## TiTa3B8 (space group P6/mmm)
Eliashberg theory (on r²SCAN's linear response, with PBEsol's spin-orbit correction) results
coherence length without defects in r2SCAN, with any correction for spin-orbit coupling: 235 nm
product of λ and the phonons' mean square energy in r2SCAN, with any correction for spin-orbit coupling: 1266 meV²
logarithmic mean energy of the phonons that couple in r2SCAN, with any correction for spin-orbit coupling: 30.3 meV